DFT results

A15-type V3Ge, element: Ge, hole: whole / r2SCAN, with a whole hole (remark: may be 1 to 2 eV off in a magnet with no gap) / first inflection of the Ge K edge with a whole hole 11121.5 eV / first peak of the Ge K edge with a whole hole 11128.5 eV / tallest peak of the Ge K edge with a whole hole 11128.5 eV